DFT results

Li3Ag3In2Al4Se12 [I-4, No. 82] was studied in r2SCAN, where its unit-cell volume equals 1197 Å³, its number of atoms in the cell equals 48 and its volume per atom equals 24.94 Å³.
Within r2SCAN+D3(BJ), In2Sb2Te3Se3 [Pm, No. 6] is found to have a unit cell volume of 294.9 Å³ and a number of formula units Z of 1.